First-principles data

## BaMo2O7 (space group #36)
r2SCAN results
heat of formation: -2.5 eV/atom

## Sc6Ru2LiAg3 (space group #107)
PBEsol results
DOS within ~0.4 eV of E_F: 0.754 states/eV per atom
Hill shear modulus: 40.58 GPa
Hill-averaged Young's modulus: 106.0 GPa
highest zone-center phonon frequency of the computed cell: 367.9 cm-1
enthalpy of mixing ΔH_mix from the P4/mmm end members Sc3RuAg2 and Sc3RuLi2: -17.66 meV atom⁻¹
Poisson's ratio (Voigt–Reuss–Hill average): 0.306